Crystal & Space group & Functional & Result \\
\hline
PtMn & P4/mmm & r2SCAN & volume of the conventional unit cell (Z = 1) 29.54 Å³ \\
barium gold phosphide Ba$_{2}$AuP & R3m & r2SCAN & volume of the conventional unit cell (hexagonal axes, 12 atoms) 441.3 Å³ \\